First-principles data

Zr6CrTe2 [P-62m]; DFT (r2SCAN); partial DOS of Zr 4d states at EF per eV and Zr atom 0.81; partial DOS of Cr 3d states at EF per eV and Cr atom 0.59; partial DOS of Te 5s states at EF per eV and Te atom 0.007; partial DOS of Te 5p states at EF per eV and Te atom 0.051
AlPt₇Sr₂P₃ [I-4m2]; DFT (r2SCAN); total DOS at the Fermi energy calculated with SOC 0.31 per eV per atom
SrCaZnP2 [Cmc21]; DFT (r2SCAN); optical permittivity ε_opt 8.16; lattice contribution to the static dielectric constant 7.68; refractive index (RI) 2.86; Δn 0.144; below-gap reflectance 0.232; electronic polarisability 20.6 Å³ per formula unit
CdCu₂GeTeS₃ [Cm], nitrogen at the sulfur position, 2a site at (0.88, 0, 0.73); hybrid DFT (HSE06); acceptor level (0/-) above Ev 0.71 eV; acceptor level (0/-) below Ec 0.49 eV
rock-salt BaTe [Fm-3m]; r2SCAN and r2SCAN+rVV10; maximum polar-mode LO frequency ωLO 141 1/cm
Ag₄Nb [I4/m], (001) biaxial strain, ε = -1%; DFT-PBEsol; lowest zone-center optical phonon frequency (negative if imaginary) 119.0 1/cm
tetragonal BaNb₄O₆(100)/orthorhombic IrSi(101) stack; r2SCAN+rVV10; work of separation 2.74 J/m2; shortest distance across the interface 1.74 Å; work function difference (film minus the substrate) -1.76 eV
MnPt3 [Cmmm]; DFT (r2SCAN); resistivity × MFP, worst axis 9.15 ×10⁻¹⁶ Ω m²
SnTe [Pnma]; DFT (LDA); lowest zone-center optical phonon frequency (negative if imaginary) 19.20 1/cm
NaCl-type ytterbium monoarsenide; vdW-DF-cx; rigidity modulus μ of the isotropic aggregate 33.4 GPa; Young's modulus (isotropic average) 85.8 GPa; ν (polycrystalline) 0.284; C11 168 GPa; C12 15.2 GPa; C13 15.2 GPa; vs expt.: C11 = 250.5 GPa (NaCl structure, single crystal, Brillouin scattering), C12 = 147.8 GPa (NaCl structure, single crystal, Brillouin scattering)
AuBaSF [Cmme]; r2SCAN shifted to the HSE06 gap; n(0) 2.32; optical permittivity ε_opt 5.40; refractive index n (λ = 589 nm) 2.50; optical birefringence (λ → ∞) 0.177; birefringence at 589 nm 0.323; photon energy hν at the 1 per micron onset of direct absorption 2.39 eV
NbCsI₅Cl [P1]; DFT-PBEsol; volume per atom 38.8 Å³ per atom